Bi₃(Se₂O₅)(SeO₃)₃F (P2₁) by r²SCAN → elastic modulus c11 68.9 GPa, elastic modulus c12 19.2 GPa, elastic modulus c13 20.7 GPa, elastic modulus c22 56.5 GPa, elastic modulus c23 15.5 GPa, elastic modulus c33 45.3 GPa
K₂Cd(SeCN)₄·2H₂O (C2/c) by r²SCAN+rVV10 → elastic modulus c46 -1.9 GPa